First-principles data

crystal, space group, functional, result
BiRuTe, P21/c, r2SCAN+rVV10, cell volume V (Z = 4) 279.7 Å³
Fe6GeSn, P4/mmm, HISS, unit cell volume 110.4 Å³; number of atoms in the cell 8; volume per atom 13.80 Å³
As4Mn5Na2, I-42m, r2SCAN+rVV10, volume of the conventional unit cell 469.3 Å³; number of atoms in the cell 22
LiSn, P2/m, r2SCAN+rVV10, unit cell volume (Z = 3) 121.6 Å³
TlRbSn2I6, P4/mmm, PBE+D3(BJ), volume of the conventional unit cell (10 atoms) 471.8 Å³
K2CoO3, C2/m, hybrid DFT (HSE06), cell volume V 420.2 Å³; number of formula units Z 4
CuO, P42/mmc, DFT (PBEsol), cell volume (4 atoms) 42.58 Å³
RbCaSbCl6, P312, DFT (PBEsol), cell volume V (9 atoms) 298.0 Å³
In4P3SbSn4, P-43m, BEEF-vdW, unit cell volume (12 atoms) 364.7 Å³
AgKS, P6_3/mmc, optB86b-vdW, unit-cell volume 146.8 Å³; number of atoms in the cell 6
Cu2AlS3, Cc, DFT (r2SCAN), unit cell volume (24 atoms) 434.4 Å³
GaPt3Y4, Pmm2, DFT (r2SCAN), cell volume (8 atoms) 179.8 Å³; volume per atom 22.48 Å³
Al2Bi4Ga3Sb, P1, PET-OMat-S (machine-learned potential), unit cell volume 329.7 Å³; number of atoms in the cell 10; volume per atom 32.97 Å³
Be2Zn2STe3, Pmm2, DFT (PBEsol), cell volume V 181.2 Å³; number of formula units Z 1; volume per atom 22.65 Å³
LaSO, Cmce, DFT (r2SCAN), unit cell volume 467.8 Å³; number of formula units Z 8; volume per atom 19.49 Å³
Al2TaZn, I-4m2, LAK, unit-cell volume (8 atoms) 127.2 Å³
YSc2Al2N5, C2/m, PET-MAD-S 1.6+D3(BJ) (machine-learned potential), unit cell volume (Z = 4) 427.3 Å³; volume per atom 10.68 Å³
Zr4Ti4SiGe3, I4mm, DFT (r2SCAN), cell volume 432.1 Å³; number of formula units Z 2
NiSb2W, P6_3/mmc, PET-OMat-S (machine-learned potential), unit cell volume (8 atoms) 151.7 Å³; volume per atom 18.97 Å³
O3Rh4, P321, DFT (r2SCAN), unit-cell volume (77 atoms) 890.1 Å³; volume per atom 11.56 Å³
Rh5Co, Cmmm, DFT (PBEsol), unit cell volume (Z = 2) 156.5 Å³; volume per atom 13.04 Å³
BNb3Si3Ta2, P6_3/mcm, DFT (PBE), unit cell volume 267.7 Å³; number of atoms in the cell 18
H8Si, I-4m2, rev-vdW-DF2, unit cell volume 215.5 Å³; number of atoms in the cell 18
In3Pt2, P-3m1, vdW-DF2, unit cell volume 119.1 Å³; number of formula units Z 1
Hf3Ru6InGa2, Immm, r2SCAN+SOC, conventional cell volume 374.7 Å³; number of formula units Z 2
AgCuPtSb, F-43m, hybrid DFT (HSE06), cell volume V (Z = 4) 271.3 Å³
Co8Mn4Pb3Sb, Pm-3m, DFT (PBEsol), unit-cell volume 214.5 Å³; number of formula units Z 1
Ga2MgO4, Pnma, DFT (r2SCAN), conventional cell volume (28 atoms) 265.6 Å³
BMn2Mo, Cmcm, DFT (r2SCAN), unit cell volume (Z = 4) 178.2 Å³; volume per atom 11.14 Å³
F2NbSe, P4/mmm, DFT (PBEsol), unit cell volume 80.96 Å³; number of atoms in the cell 4; volume per atom 20.24 Å³
Cu5Sn, R32, DFT (PBEsol), "volume of the unit cell (hexagonal axes, Z = 3) 233.8 Å³"
SnTe3, P4/nmm, DFT-LDA, unit-cell volume 246.2 Å³; number of formula units Z 2